Computed values

Compound, Space group, Case, Functional, Electronic heat capacity coefficient γ [mJ/(mol K²)], observed
TiN (titanium nitride), -, -, PBEsol+DMFT, 2.336, Sommerfeld coefficient = 2.5 mJ/(mol K²) (low-temperature specific heat)
monoclinic Hf2ZrMoSe8, No. 12, -, PBEsol+DMFT, 27.73, -
hexagonal CdMoN2, No. 186, -1.5% uniaxial strain along [0001], PBEsol+DMFT, 1.008, -
Hf2Rh2Zn, Immm, -, PBEsol+DMFT, 8.510, -